compound; symmetry; theory; result
Ta5Nb3; P4/mmm; r2SCAN+D3(BJ)-ATM; "cell volume V (8 atoms) 142.9 Å³; volume per atom 17.87 Å³"
Ac2MoH6; Fm-3m; DFT (r2SCAN); "cell volume V 485.3 Å³; number of atoms in the cell 36; volume per atom 13.48 Å³"
Cs3NaSe; Pm-3m; r2SCAN+rVV10; cell volume V (5 atoms) 344.9 Å³
HfGe2TiO8; C2/m; DFT-PBEsol; "cell volume V 251.9 Å³; number of formula units Z 2"
Sc3TiN4; Pm-3m; DFT (r2SCAN); "cell volume V 86.48 Å³; number of atoms in the cell 8"
CH5NO2; Pc; MACE-MPA-0+D3(BJ) (machine-learned potential); "cell volume V 162.3 Å³; number of formula units Z 2"
Hf2TaZn6; P6/mmm; DFT (r2SCAN); "cell volume V (Z = 1) 143.5 Å³; volume per atom 15.95 Å³"
CsBr2; C2/m; PET-OMat-S+D3(BJ) (machine-learned potential); cell volume V (12 atoms) 555.8 Å³
Zr5In2Cd; I4/mmm; DFT (r2SCAN); "cell volume V 353.5 Å³; number of formula units Z 2"
Y6TaNbO14; C2/m; DFT-PBE; "cell volume V (44 atoms) 587.5 Å³; volume per atom 13.35 Å³"
Be3H2F4; C2; r2SCAN+rVV10; cell volume V (18 atoms) 170.8 Å³
ZrNBr; Pmmn; hybrid DFT (HSE06); "cell volume V 143.7 Å³; number of formula units Z 2; volume per atom 23.95 Å³"
In2O3; R-3; CHGNet 0.3.0+D3(BJ) (machine-learned potential); "cell volume V (hexagonal axes) 412.0 Å³; number of atoms in the cell 30; volume per atom 13.73 Å³"
InGaPAs; Cm; DFT-PBEsol; cell volume V (16 atoms) 384.4 Å³
Ni3ZnC; Pm-3m; DFT (r2SCAN); cell volume V (5 atoms) 52.00 Å³
HfSiF8; Pnma; r2SCAN+rVV10; cell volume V (Z = 4) 442.8 Å³
SrMgAl4; P6/mmm; DFT-PBEsol; "cell volume V 131.5 Å³; number of formula units Z 1; volume per atom 21.92 Å³"
Co7Au; Fm-3m; BEEF-vdW; cell volume V (32 atoms) 385.0 Å³
Ti7Sn4; Pm; DFT (r2SCAN); "cell volume V 214.9 Å³; number of formula units Z 1; volume per atom 19.54 Å³"
ZrTaN2; P-3m1; DFT-PBEsol; cell volume V (4 atoms) 45.54 Å³
Mg4P2BrCl; I-4; DFT-PBEsol; cell volume V (16 atoms) 412.3 Å³
TaNi2; Cmmm; HSEsol; "cell volume V 149.9 Å³; number of formula units Z 4"
HfCuGeAs; P4/nmm; DFT (r2SCAN); "cell volume V (Z = 2) 130.8 Å³; volume per atom 16.35 Å³"
LuInO3; R3c; DFT (r2SCAN); cell volume V (hexagonal axes, 30 atoms) 396.3 Å³
BTe; Fmm2; r2SCAN+rVV10; "cell volume V 339.1 Å³; number of formula units Z 8; volume per atom 21.20 Å³"
Hg2Pb3SSe4; R3m; DFT (LDA); "cell volume V (hexagonal axes) 968.3 Å³; number of formula units Z 3; volume per atom 32.28 Å³"
Sn2CGe; P6_3mc; DFT-PBEsol; cell volume V (8 atoms) 174.3 Å³
YFe2Ga2C; P4/mmm; DFT-PBEsol; cell volume V (6 atoms) 79.16 Å³
GdIn; Pm-3m; DFT-PBEsol; cell volume V (Z = 1) 52.49 Å³
SrSO4; Pnma; DFT (r2SCAN); cell volume V (Z = 4) 336.7 Å³
NbMo2WSe8; Pmm2; rVV10; "cell volume V 260.0 Å³; number of atoms in the cell 12; volume per atom 21.67 Å³"
InAlGa3PAs4; Cm; DFT-PBEsol; "cell volume V 463.6 Å³; number of formula units Z 2"